Simulation summary

## CuBeP [P4/nmm]
DFT (r2SCAN) results
ρ: 4.67 g/cm^3
total density of states (TDOS) at E_F: 0.107 per eV per atom

## Rb2LiGaF6 [Fm-3m]
DFT-PBEsol results
ρ: 4.43 g/cm^3

## rhombohedral Li2RuSi3 [R3m]
DFT (r2SCAN) results
ρ: 3.86 g/cm^3
energy relative to competing phases: 86 meV atom⁻¹
cohesive energy (E_coh): 4.24 eV per atom
total density of states (TDOS) at E_F: 0.21 per eV per atom

## monoclinic KNaPb2O3 [C2]
DFT (r2SCAN) results
ρ: 6.40 g/cm^3
cohesive energy (E_coh): 3.68 eV per atom